First-principles data

formula	space group	system	measured	theory	remark	result
trigonal TaNbSi	#156	-	-	PET-OMAD-S (machine-learned potential)	-	lowest q = 0 optical phonon frequency ν_opt (minus sign if imaginary) 152.6 cm⁻¹
antifluorite lithium telluride	#225	-1.2% uniaxial strain along [111]	-	PBEsol	-	lowest q = 0 optical phonon frequency ν_opt (minus sign if imaginary) 258.9 cm⁻¹; direction-averaged lattice contribution to the thermal conductivity at 300 K 8.661 W/(m·K); phonon thermal conductivity κph in the plane normal to c at 300 K 8.673 W/(m·K); κph ∥ c at 300 K 8.636 W/(m·K); isotopically pure lattice thermal conductivity κ_pure at 300 K, averaged over x, y and z 9.372 W/(m·K)
tetragonal Ga4PAsSb2	#121	-	-	PBEsol	-	lowest q = 0 optical phonon frequency ν_opt (minus sign if imaginary) 64.18 cm⁻¹
cubic Mg2Sb	#225	-	-	r2SCAN	-	lowest q = 0 optical phonon frequency ν_opt (minus sign if imaginary) 167.7 cm⁻¹
rhombohedral TiVMoC2	#160	-	-	PET-OMat-S (machine-learned potential)	-	lowest q = 0 optical phonon frequency ν_opt (minus sign if imaginary) 144.3 cm⁻¹
Ti2W3	C2/m	-	-	PET-OMAD-S (machine-learned potential)	-	lowest q = 0 optical phonon frequency ν_opt (minus sign if imaginary) 106.1 cm⁻¹
hcp scandium	-	-1.5% uniaxial strain along [0001]	-	PET-OMAD-S (machine-learned potential)	-	lowest q = 0 optical phonon frequency ν_opt (minus sign if imaginary) 141.4 cm⁻¹
rhombohedral CaCAs2	#166	-	-	PBEsol	-	lowest q = 0 optical phonon frequency ν_opt (minus sign if imaginary) 90.27 cm⁻¹
trigonal HgZn2Se2Te	#156	-	-	PBE	-	lowest q = 0 optical phonon frequency ν_opt (minus sign if imaginary) 27.29 cm⁻¹
hexagonal close-packed osmium	-	-	resistivity 9.5 μΩ cm (hexagonal, 298 K), resistivity 9.1 μΩ cm (273 K), electron–phonon coupling constant 0.4	r2SCAN	-	lowest q = 0 optical phonon frequency ν_opt (minus sign if imaginary) 168.4 cm⁻¹; phonon-limited basal-plane resistivity at 300 K 8.580 uOhm cm; c-axis ρe-ph at 300 K 5.677 uOhm cm; electron-phonon interaction constant lambda 0.437; mean free path of electrons at 300 K 8.285 nm
cubic TiWTaAl	#216	-	-	PBE	-	lowest q = 0 optical phonon frequency ν_opt (minus sign if imaginary) 131.0 cm⁻¹
tetragonal LiAgSb2	#129	-	-	PET-OMAD-S (machine-learned potential)	-	lowest q = 0 optical phonon frequency ν_opt (minus sign if imaginary) -39.38 cm⁻¹
Si7C3	R3m	-	-	MEAM (force field)	doubtful: it relaxed to a cell whose proportions differ from the given one's by over 8%	lowest q = 0 optical phonon frequency ν_opt (minus sign if imaginary) 114.9 cm⁻¹
hexagonal close-packed sodium	-	-	-	PET-OMAD-S (machine-learned potential)	-	lowest q = 0 optical phonon frequency ν_opt (minus sign if imaginary) 56.67 cm⁻¹
CdSnS2	P-6m2	-	-	PET-MAD-S 1.6 (machine-learned potential)	-	lowest q = 0 optical phonon frequency ν_opt (minus sign if imaginary) -78.14 cm⁻¹
α-PtO2	P-3m1	+1.2% biaxial strain in the (0001) plane	-	PET-MAD-S 1.6+D3(BJ) (machine-learned potential)	-	lowest q = 0 optical phonon frequency ν_opt (minus sign if imaginary) 490.8 cm⁻¹